{"compound": "Co2OCl2", "space_group": "No. 70", "method": "r2SCAN meta-GGA", "net spin moment [Bohr magnetons per atom]": 0.00}
{"compound": "antiperovskite Ti3AlN", "method": "r²SCAN+rVV10", "net spin moment [Bohr magnetons per atom]": 0.00}